At the rev-vdW-DF2 level, AgYbGe (P-62m) shows a cell volume V of 184.8 Å³ and a number of formula units Z of 3.
At the PBE+D3(BJ) level, InTe (P63/mmc) shows a unit cell volume (8 atoms) of 283.4 Å³.
At the GGA-PBE level, FeB-type TiSi (Pnma) shows a cell volume of 119.3 Å³ and a number of formula units Z of 4.
According to r²SCAN, at 300 K with vibrations, 2H-AlN has a unit cell volume (4 atoms) of 42.00 Å³.
At the r²SCAN level, WAcYO6 (P312) shows a unit cell volume of 139.2 Å³ and a number of atoms in the cell of 9.
According to HSE, ThOSe (P4/nmm) has a cell volume V of 113.8 Å³ and a number of atoms in the cell of 6.
At the r²SCAN+rVV10 level, SbP (C2/m) shows a cell volume (Z = 4) of 205.9 Å³.
According to MACE-MPA-0 (machine-learned potential), Bi2BaO6 (P-31m) has a unit cell volume (Z = 1) of 167.2 Å³.